crystal	symmetry	case	method	remark	result
orthorhombic BaZnO2	Cmcm	+2% biaxial strain parallel to (010)	r²SCAN+D3(BJ)-ATM	-	strain-induced change in total energy 6.555 meV per atom; average in-plane stress (tensile positive) 3.355 GPa
tetragonal SiS2	-	under +3.38% shear between [110] and [001]	DFT (LDA)	-	strain-induced change in total energy 3.103 meV per atom; shear component of the stress tensor 1.438 GPa
CuAu-ordered CuInS2	-	(001) plane strained biaxially by +1.6%, remaining dimensions unchanged	DFT-r2SCAN	-	strain-induced change in total energy 4.871 meV per atom; average in-plane stress (tensile positive) 2.425 GPa
tetragonal TaP	I4_1md	+1.6% biaxial strain parallel to (001)	vdW-DF2	-	strain-induced change in total energy 8.492 meV per atom; average in-plane stress (tensile positive) 4.908 GPa
Zr2InN MAX phase	-	+1.6% biaxial strain parallel to (0001)	DFT-PBEsol	doubtful	strain-induced change in total energy 6.178 meV per atom
α-ZnP2	P43212	+3% shear strain between [001] and [100]	MACE-MPA-0+D3(BJ) (machine-learned potential)	-	strain-induced change in total energy 1.660 meV per atom; shear component of the stress tensor 0.921 GPa
Fe2Pt5Ni3	C2/m	+1% uniaxial strain along [010]	MACE-MPA-0 (machine-learned potential)	-	strain-induced change in total energy 0.536 meV per atom; uniaxial stress (tension positive) 1.260 GPa
monoclinic Sn4SSe3	C2/m	-2.4% [001] uniaxial strain	DFT (LDA)	-	strain-induced change in total energy 2.835 meV per atom; uniaxial stress (tension positive) -1.439 GPa